At the r2SCAN+rVV10, harmonic level, NaSnP (R3m) shows a frequency of the lowest-lying optic mode at the Brillouin-zone centre (r²SCAN, imaginary taken as negative) of 103 cm⁻¹, a max. phonon frequency at q = 0 (r2SCAN, without NAC) of 314 cm⁻¹, a minimum r2SCAN phonon frequency at cell-doubling zone-boundary points (negative if imaginary) of 17 cm⁻¹, a wavenumber of the largest imaginary mode at the r²SCAN level (written as negative, 0 if absent) of 0 cm⁻¹, a maximum phonon wavenumber at the r2SCAN level of 326 cm⁻¹ and an average phonon frequency ⟨ω⟩ calculated with r2SCAN of 163 cm⁻¹.